DFT results

At the r²SCAN+rVV10 level, Li$_{24}$(PO$_{3}$)(PO$_{4}$)$_{7}$ (space group Cm) shows a unit cell volume (126 atoms) of 1206 Å³ and a volume per atom of 9.570 Å³.
According to r²SCAN+D4, IrTeCl (space group P3m1) has a unit cell volume of 72.15 Å³, a number of atoms in the cell of 3 and a volume per atom of 24.05 Å³.
At the DFT-r2SCAN level, TiSi (space group Cmmm) shows a unit cell volume (Z = 2) of 57.72 Å³.
At the GFN1-xTB (tight binding) level, ordered Sn$_{0.125}$Ge$_{0.75}$Si$_{0.125}$ (space group I$\bar{4}$) shows a unit cell volume (16 atoms) of 395.7 Å³.
According to DFT-r2SCAN, Sr$_{2}$Ca$_{3}$N$_{6}$ (space group C2/m) has a unit cell volume (22 atoms) of 400.6 Å³ and a volume per atom of 18.21 Å³.
At the r²SCAN+rVV10 level, C$_{13}$H$_{7}$Cl$_{3}$O$_{3}$ (space group P$\bar{1}$) shows a unit cell volume of 591.2 Å³, a number of formula units Z of 2 and a volume per atom of 11.37 Å³.
At the r²SCAN+rVV10 level, Ca$_{15}$Al$_{4}$Sb$_{6}$Te$_{12}$ (space group C2/m) shows a unit cell volume (Z = 2) of 2293 Å³.
At the GFN1-xTB (tight binding) level, Ge$_{2}$SiC (space group P3m1) shows a unit cell volume of 72.65 Å³ and a number of formula units Z of 1.
At the SCAN+rVV10 level, PtSn$_{2}$S$_{3}$Se$_{3}$ (space group P3m1) shows a unit cell volume (Z = 1) of 207.5 Å³.
At the DFT-PBEsol level, Pt$_{3}$Au$_{2}$Cu (space group C2/m) shows a unit cell volume of 180.4 Å³ and a number of formula units Z of 2.
According to DFT (LDA), Rb2CdI3Cl (space group Immm) has a unit cell volume (14 atoms) of 523.0 Å³.
At the BEEF-vdW level, CuAgSn (space group P4/nmm) shows a unit cell volume of 127.1 Å³ and a number of atoms in the cell of 6.
According to DFT-PBEsol, Y$_{3}$Ru (space group Pnma) has a unit cell volume of 411.0 Å³ and a number of atoms in the cell of 16.
According to DFT-r2SCAN, La$_{2}$CoGe$_{3}$ (space group P6/mmm) has a unit cell volume (12 atoms) of 268.3 Å³ and a volume per atom of 22.36 Å³.
According to DFT-HSE06, LuAlO$_{3}$ (space group I4$_{1}$/a) has a unit cell volume (Z = 32) of 1802 Å³.
According to DFT-PBEsol, NiAs-type VP has a unit cell volume (Z = 2) of 51.98 Å³.
At the DFT-PBEsol level, ordered GaP$_{0.8}$As$_{0.2}$ (space group Cm) shows a unit cell volume of 411.3 Å³ and a number of atoms in the cell of 20.
According to DFT-r2SCAN, Cd$_{2}$Mg$_{2}$STe$_{3}$ (space group P3m1) has a unit cell volume of 253.4 Å³ and a number of formula units Z of 1.
At the DFT-r2SCAN level, PtSnTe (space group P2$_{1}$3) shows a unit cell volume (12 atoms) of 280.3 Å³.
At the optB88-vdW level, L10 VIr shows a unit cell volume (Z = 1) of 27.80 Å³.
At the DFT-r2SCAN level, Nb$_{5}$S$_{4}$ (space group I4/m) shows a unit cell volume of 311.2 Å³ and a number of formula units Z of 2.
At the PET-OMat-S (machine-learned potential) level, Mg$_{2}$TiRh$_{4}$In (space group P4/mmm) shows a unit cell volume of 123.4 Å³ and a number of atoms in the cell of 8.
At the DFT-PBEsol level, CSi$_{3}$ (space group P$\bar{4}$m2) shows a unit cell volume (4 atoms) of 58.20 Å³.
According to MACE-MPA-0 (machine-learned potential), Mg$_{2}$GaAl$_{3}$O$_{8}$ (space group R3m) has a unit cell volume (hexagonal axes) of 414.3 Å³ and a number of formula units Z of 3.
At the r²SCAN+rVV10 level, Cu2Ge3O8 (space group C2/m) shows a unit cell volume (26 atoms) of 265.2 Å³ and a volume per atom of 10.20 Å³.
At the DFT (LDA) level, Ge$_{2}$Bi$_{2}$Se$_{5}$ (space group P$\bar{3}$m1) shows a unit cell volume of 219.1 Å³ and a number of formula units Z of 1.
At the DFT-r2SCAN level, NaAgI$_{2}$ (space group Pmn2$_{1}$) shows a unit cell volume of 316.2 Å³ and a number of atoms in the cell of 8.
At the DFT-r2SCAN level, Ba$_{2}$Sc$_{2}$P$_{2}$N (space group I4/mmm) (remark: doubtful: it relaxed to a cell whose proportions differ from the given one's by over 8%) shows a unit cell volume of 402.3 Å³, a number of formula units Z of 2 and a volume per atom of 28.73 Å³.
According to DFT-r2SCAN, PbCu$_{2}$SiTe$_{4}$ (space group P3$_{1}$21) has a unit cell volume of 702.5 Å³ and a number of atoms in the cell of 24.
According to DFT-r2SCAN, Ti$_{2}$MnB$_{2}$ (space group Cmmm) has a unit cell volume (10 atoms) of 104.2 Å³ and a volume per atom of 10.42 Å³.
At the optB86b-vdW level, CsNa$_{8}$Br (space group R3m) shows a unit cell volume (hexagonal axes) of 1218 Å³ and a number of atoms in the cell of 30.
At the DFT-r2SCAN level, CsAgO (space group I4/mmm) shows a unit cell volume of 651.8 Å³, a number of atoms in the cell of 24 and a volume per atom of 27.16 Å³.